Simulation summary

compound & space group & theory & cohesive energy correction ΔE$_{coh}$ from AFQMC [eV atom⁻¹] \\
\hline
sodium iodate & No. 160 & AFQMC on cohesion (against r2SCAN) & 0.00 \\